DFT results

Calculations on C11H13N3O3 (#4) with r2SCAN+rVV10 yield an electron band mass of 13.00 mₑ.
With PET-OMat-S (machine-learned potential), we obtain for AgCuZnSnSe4 (I-4) a mean phonon thermal conductivity κph at a temperature of 300 K of 2.591 W/m·K, a κL (⊥ c, 300 K) of 2.640 W/m·K, a c-axis lattice thermal conductivity at 300 K of 2.494 W/m·K and an average lattice thermal conductivity of the isotopically pure crystal at 300 K of 2.605 W/m·K.